First-principles data

PBEsol+U run on calcite-type zinc carbonate finished: volume of the unit cell (hexagonal axes) = 261.8 Å³, number of atoms in the cell = 30
DFT (PBEsol) run on orthorhombic GeO8Si2Sn in Pmmm, #47 finished: unit cell volume = 112.7 Å³, number of formula units Z = 1